Computed values

tetragonal SrCoSi (P4/nmm) (double counting: fixed, bands: pbesol, kelvin: 600) was studied in PBEsol+DMFT at 600 K with a fixed double counting, paramagnetic, where its charge gap of the paramagnetic DMFT solution equals 0.0 eV, its m*/m_band (DMFT) equals 1.12, its linear specific-heat coefficient γ (DMFT, per f.u.) equals 4.1 mJ/(mol K²), its largest long-lived local moment along one axis in paramagnetic DMFT equals 0.09 Bohr magnetons and its largest equal-time local moment along one axis in DMFT equals 1.34 Bohr magnetons. Within r2SCAN+DMFT at 600 K with a fixed double counting, paramagnetic, TaMn2GeC2 (P63/mmc) (double counting: fixed, bands: r2scan, kelvin: 600) is found to have a charge gap of the paramagnetic DMFT solution of 0.0 eV, a largest long-lived local moment along one axis in paramagnetic DMFT of 1.15 Bohr magnetons and a largest equal-time local moment along one axis in DMFT of 2.25 Bohr magnetons. Within PBEsol+DMFT at 600 K with a fixed double counting, paramagnetic, tetragonal Ni2Pd3Cu (P4/mmm) is found to have a charge gap of the paramagnetic DMFT solution of 0.0 eV, a m*/m_band (DMFT) of 2.06, a linear specific-heat coefficient γ (DMFT, per f.u.) of 65.9 mJ/(mol K²), a largest equal-time local moment along one axis in DMFT of 1.07 Bohr magnetons and a largest long-lived local moment along one axis in paramagnetic DMFT of 0.60 Bohr magnetons. Measurements on Pd16S7 (I-43m) find a band gap of 0 eV (cubic, a metal, no gap). vasilite (Pd16S7) was studied in PBEsol+DMFT at 600 K with a fixed double counting, paramagnetic, where its charge gap of the paramagnetic DMFT solution equals 0.0 eV, its m*/m_band (DMFT) equals 1.11, its linear specific-heat coefficient γ (DMFT, per f.u.) equals 43.1 mJ/(mol K²), its largest equal-time local moment along one axis in DMFT equals 0.80 Bohr magnetons and its largest long-lived local moment along one axis in paramagnetic DMFT equals 0.10 Bohr magnetons. Within PBEsol+DMFT at 600 K with a fixed double counting, paramagnetic, rhombohedral MnRu3Si4 (R3) (double counting: fixed, bands: pbesol, kelvin: 600) is found to have a charge gap of the paramagnetic DMFT solution of 0.0 eV, a m*/m_band (DMFT) of 1.53, a linear specific-heat coefficient γ (DMFT, per f.u.) of 18.3 mJ/(mol K²), a largest long-lived local moment along one axis in paramagnetic DMFT of 0.79 Bohr magnetons and a largest equal-time local moment along one axis in DMFT of 1.99 Bohr magnetons.